Calculated properties

high tridymite (SiO2) by PBE => cell volume V (12 atoms) 207.7 Å³
HfNi2Cu [P4/mmm] by OFR2 => unit cell volume (4 atoms) 52.44 Å³
rutile HfO2 [P42/mnm] by MACE-MPA-0 (machine-learned potential) => unit cell volume 76.42 Å³, number of atoms in the cell 6
δ-WN [P-6m2] by r2SCAN => cell volume V 20.32 Å³, number of formula units Z 1